Computed values

compound, symmetry, method, result
YFeO4, "I4_1/amd, #141", r2SCAN+U, rms displacement along one axis at 0 K (Y) 0.036 Å; rms displacement along one axis at 0 K (Fe) 0.039 Å; rms displacement along one axis at 0 K (O) 0.063 Å
ε-Ti2N, P42/mnm, r2SCAN meta-GGA, rms displacement along one axis at 0 K (Ti) 0.038 Å; rms displacement along one axis at 0 K (N) 0.049 Å